DFT results

r²SCAN+rVV10 gives K<sub>2</sub>UOSe<sub>3</sub> (Immm, #71) a volume of the unit cell of 388.4 Å³ and a number of formula units Z of 2.

HSE06+D3(BJ) gives InSb (P4/nmm) a volume of the unit cell of 106.0 Å³ and a number of atoms in the cell of 4.